- trisodium arsenide (Na$_{3}$As) (#194): MACE-MPA-0 (machine-learned potential) unit cell volume 202.9 Å³, number of atoms in the cell 8
- Zr$_{3}$LiK$_{3}$S$_{8}$ (#166): r²SCAN unit cell volume (hexagonal axes, 45 atoms) 1094 Å³